Pm-3m ErMg(100) on Pnma Sb2S3(100) by r2SCAN+rVV10 (remark: this method failed a lab check: work of separation) -> work of separation 4.39 J/m²
cubic ZrO2(111) covered by monoclinic Pt6Si5(001) by r2SCAN+rVV10 (remark: this method failed a lab check: work of separation) -> work of separation 1.67 J/m²
Pm-3m RuAl(100) on Fm-3m NaBr(100) by r2SCAN+rVV10 (remark: this method failed a lab check: work of separation) -> work of separation 0.789 J/m²
Sn(100)/BaO-terminated BaZrO3(001) by r2SCAN+rVV10 (remark: this method failed a lab check: a work of adhesion's change between two substrates) -> work of separation 0.64 J/m², work of adhesion (at most twice the metal's surface energy) 0.64 J/m², contact angle 85 degrees
tetragonal CuAlS2(110) covered by monoclinic As2Te3(201) by r2SCAN+rVV10 -> work of separation 0.299 J/m², shortest distance across 2.68 Å, interface dipole -0.919 eV
cubic Sc2O3(110) covered by tetragonal BaHI(001), fit 2 by r2SCAN+rVV10 -> work of separation 0.388 J/m², shortest distance across 2.52 Å, interface dipole 0.860 eV
trigonal Si3N4(10-10) covered by hexagonal Mg(0001) by r2SCAN+rVV10 (remark: this method failed a lab check: work of separation) -> work of separation 2.46 J/m²
Fm-3m Pt(111) on Im-3m V(111) by r2SCAN+rVV10 -> work of separation 5.79 J/m², shortest distance across 2.46 Å, contact potential 1.97 eV
cubic Fe3Si(100) covered by cubic Co(100) by r2SCAN+rVV10 -> work of separation 4.55 J/m², shortest distance across 2.29 Å, contact potential 0.208 eV
cubic ZnAl2S4(100) covered by orthorhombic Ni2Si(100) by r2SCAN+rVV10 (remark: this method failed a lab check: work of separation) -> work of separation 1.62 J/m²
orthorhombic Sb2Se3(100) covered by orthorhombic YScO3(001) by r2SCAN+rVV10 -> work of separation 0.65 J/m², shortest distance across 2.10 Å, interface dipole -0.57 eV
monoclinic Y2Si2O7(110) covered by cubic KMgF3(100) by r2SCAN+rVV10 -> work of separation 1.14 J/m², shortest distance across 1.98 Å, interface dipole -0.521 eV
rhombohedral Al2O3(0001) covered by tetragonal TaO2(100) by r2SCAN+rVV10 (remark: this method failed a lab check: work of separation) -> work of separation 0.797 J/m²
P63/mmc Tl(0001) on Fm-3m Pb(111) by r2SCAN+rVV10 -> work of separation 0.992 J/m², shortest distance across 3.46 Å, contact potential -0.0248 eV
Cu(111) on Ti-ended Ti2GaC(0001) (211 MAX structure) by r2SCAN+rVV10 -> work of separation 4.21 J/m², work of adhesion (at most twice the metal's surface energy) 3.71 J/m², contact angle 0 degrees, spacing 2.24 Å
cubic HfB12(110) covered by cubic RuAl(110) by r2SCAN+rVV10 -> work of separation 5.34 J/m², shortest distance across 2.09 Å, contact potential -0.19 eV
orthorhombic RuP2(001) covered by tetragonal CuBSe2(103) by r2SCAN+rVV10 -> work of separation 1.39 J/m², shortest distance across 2.19 Å, interface dipole -0.28 eV
Pbam Y4C5(010) on Fm-3m BaO(100), fit 2 by r2SCAN+rVV10 (remark: this method failed a lab check: work of separation) -> work of separation 1.03 J/m²
tetragonal SrZnF4(112) covered by orthorhombic Ta3I7(001) by r2SCAN+rVV10 -> work of separation 0.20 J/m², shortest distance across 3.18 Å, interface dipole -0.36 eV
cubic SrHg(110) covered by cubic NbC(100), fit 2 by r2SCAN+rVV10 -> work of separation 1.45 J/m², shortest distance across 2.51 Å, contact potential 0.757 eV
rhombohedral RbPrSe2(0001) covered by orthorhombic La3TaO7(110) by r2SCAN+rVV10 -> work of separation 1.20 J/m², shortest distance across 2.56 Å, interface dipole 1.50 eV
Cd(0001)/PtSi(210) by r2SCAN+rVV10 -> work of separation 1.63 J/m², work of adhesion (at most twice the metal's surface energy) 0.92 J/m², contact angle 0 degrees, spacing 1.79 Å
cubic LaCd(100) covered by cubic Li(100) by r2SCAN+rVV10 -> work of separation 1.48 J/m², shortest distance across 2.63 Å, contact potential -0.837 eV
2L-AlO(OH) by r2SCAN+rVV10 -> work of separation 0.936 J/m², shear stiffness 151 GPa/nm, gap between the layers' outermost nuclei 0.522 Å